Simulation summary

Crystal & Space group & System & Theory & Result \\
\hline
KCoB4O6F3 & P21/c, No. 14 & - & r2SCAN+U shifted to the HSE06 gap & refractive index at long wavelengths 1.57; electronic permittivity 2.46; refractive index at 589 nm 1.58; birefringence at long wavelengths 0.027; birefringence at 589 nm 0.027; Abbe number 87 \\
Ce2Se2BrCl & P-4m2 & 1 + 1 superlattice & DFT (PBEsol) & density 6.325 g/cm³; mean distance to the nearest neighbour 2.944 Å; lattice constant a 4.323 Å; lattice constant c 7.775 Å; mean distance from Cl to its 8 nearest neighbours 3.029 Å; mean distance from Br to its 8 nearest neighbours 3.029 Å \\